Computed values

[GGA-PBEsol] Co1 Fe1 Ni1 Pd1 in Pmmm (remark: another spin order may be lower): net magnetic moment = 5.55 μB/formula unit
[rev-vdW-DF2] I2 La2 P1 in P-3m1: net magnetic moment = 0.00 μB/formula unit